First-principles data

* Li2AuBr [Fm-3m]: vdW-DF3-opt2 lowest optical-branch frequency at the BZ center (negative for an imaginary mode) 56.21 1/cm
* C38-type manganese aluminum germanide, -1% [001] uniaxial strain: SevenNet-0 (machine-learned potential) lowest optical-branch frequency at the BZ center (negative for an imaginary mode) 87.45 1/cm
* IrCuZnAl [I$\bar{4}$m2]: r2SCAN lowest optical-branch frequency at the BZ center (negative for an imaginary mode) 102.0 1/cm
* wolframite-type gallium tantalate: MACE-MPA-0+D3(BJ) (machine-learned potential) lowest optical-branch frequency at the BZ center (negative for an imaginary mode) 110.6 1/cm
* In$_{2}$GaTeSe$_{2}$ [P3m1], -1.6% [11$\bar{2}$0] uniaxial strain: r²SCAN+D3(BJ) lowest optical-branch frequency at the BZ center (negative for an imaginary mode) 12.97 1/cm
* Nb$_{2}$AuC [R$\bar{3}$m], (10$\bar{1}$0)-plane biaxial strain: +0.5%: r2SCAN lowest optical-branch frequency at the BZ center (negative for an imaginary mode) 73.05 1/cm
* NiAs-type magnesium telluride, (11$\bar{2}$0)-plane biaxial strain: -3%: PBEsol lowest optical-branch frequency at the BZ center (negative for an imaginary mode) 100.6 1/cm, relative permittivity ε$_{r}$ (electronic contribution, averaged over directions) 9.105, direction-averaged n(0) 3.018
* CaYIr$_{4}$ [F$\bar{4}$3m], (001)-plane biaxial strain: +3%: PBEsol lowest optical-branch frequency at the BZ center (negative for an imaginary mode) 55.36 1/cm
* 1T-titanium disulfide [P$\bar{3}$m1]: LDA lowest optical-branch frequency at the BZ center (negative for an imaginary mode) 194.5 1/cm
* LaPdMnGe$_{2}$ [I$\bar{4}$m2], 5 GPa: MACE-MPA-0 (machine-learned potential) lowest optical-branch frequency at the BZ center (negative for an imaginary mode) 83.54 1/cm
* Hf$_{2}$TiSe$_{6}$ [R$\bar{3}$], (0001)-plane biaxial strain: -1.5%: rVV10 lowest optical-branch frequency at the BZ center (negative for an imaginary mode) 54.24 1/cm
* CsMgSbBr$_{6}$ [P312], 3 GPa: BEEF-vdW lowest optical-branch frequency at the BZ center (negative for an imaginary mode) -26.55 1/cm
* Nb$_{4}$Co [Fmmm]: PBEsol lowest optical-branch frequency at the BZ center (negative for an imaginary mode) 81.81 1/cm
* TiNbO$_{4}$ [I$\bar{4}$m2], +1% [001] uniaxial strain: r2SCAN lowest optical-branch frequency at the BZ center (negative for an imaginary mode) 82.70 1/cm
* Sr$_{2}$TlTaO$_{6}$ [Fm$\bar{3}$m]: HSE06 lowest optical-branch frequency at the BZ center (negative for an imaginary mode) -189.7 1/cm
* WNi$_{4}$ [I4/mmm], at the lattice parameters of WRh$_{4}$: MACE-MPA-0 (machine-learned potential) lowest optical-branch frequency at the BZ center (negative for an imaginary mode) 42.47 1/cm
* chromium(III) chloride (CrCl$_{3}$) [R$\bar{3}$c], at the lattice parameters of MoCl$_{3}$: HSE06 lowest optical-branch frequency at the BZ center (negative for an imaginary mode) 99.57 1/cm
* Sc$_{3}$In$_{2}$N$_{5}$ [C2/m]: PBEsol lowest optical-branch frequency at the BZ center (negative for an imaginary mode) 113.3 1/cm, relative permittivity ε$_{r}$ (electronic contribution, averaged over directions) 9.320, average κ$_{L}$ at 300 K 10.16 W/(m K), average κ$_{L}$ at 300 K (isotopically pure) 10.17 W/(m K), direction-averaged n(0) 3.053
* zinc oxide (ZnO) [P3m1]: r2SCAN lowest optical-branch frequency at the BZ center (negative for an imaginary mode) 30.71 1/cm
* NbAl$_{2}$C$_{2}$ [R$\bar{3}$m]: PET-OMAD-S (machine-learned potential) lowest optical-branch frequency at the BZ center (negative for an imaginary mode) 190.1 1/cm
* Na$_{2}$CdThTe$_{4}$ [P2/m]: PBEsol lowest optical-branch frequency at the BZ center (negative for an imaginary mode) 23.06 1/cm
* BaMgBiF [P4/nmm], (001)-plane biaxial strain: -2%: PBEsol lowest optical-branch frequency at the BZ center (negative for an imaginary mode) 62.00 1/cm
* TlPN2 [Fd-3m], on the lattice of CsPN2: PET-MAD-S 1.6 (machine-learned potential) lowest optical-branch frequency at the BZ center (negative for an imaginary mode) -158.9 1/cm
* Rh$_{3}$Pd$_{3}$Zn$_{3}$InGa$_{2}$ [Cmm2], 2 GPa: r2SCAN lowest optical-branch frequency at the BZ center (negative for an imaginary mode) 64.01 1/cm